| Crystal | Symmetry | Method | Result |
|---|---|---|---|
| triclinic C8H10INO | P-1, no. 2 | SevenNet-0+D3(BJ) (machine-learned potential) | volume of the conventional unit cell (42 atoms) 421.6 Å³ |
| LaSH | P-6m2 | SG4 | volume of the conventional unit cell 52.37 Å³; number of formula units Z 1; volume per atom 17.46 Å³ |
| hexagonal close-packed Mg | - | PBEsol | volume of the conventional unit cell (2 atoms) 44.94 Å³ |
| BaGd2CuO5 | Pnma | PBEsol | volume of the conventional unit cell (36 atoms) 496.4 Å³ |